First-principles data

r2SCAN meta-GGA run on cubic Mg4Rh7P6 [Im-3m] finished: energy of decomposition with loss of solid magnesium = 0.98 eV per Mg atom, first-stage gravimetric magnesium release capacity = 9.7 %